PET-OMAD-S (machine-learned potential) predicts that CdAl₄P₄Te (R3m) has an atomic volume of 22.5 A^3/atom.
r2SCAN gives Mg3Hf2TiIr3Ga3 (Imm2) an atomic volume of 15.8 A^3/atom.